First-principles data

r²SCAN run on Ba5Zn2B4O12F2 (C2/c, #15) finished: CV,m at 50 K = 123 J/(mol K), CV,m at 100 K = 255 J/(mol K), CV,m at 200 K = 382 J/(mol K), CV,m at 298 K = 450 J/(mol K), CV,m at 600 K = 552 J/(mol K), CV,m at 1000 K = 592 J/(mol K)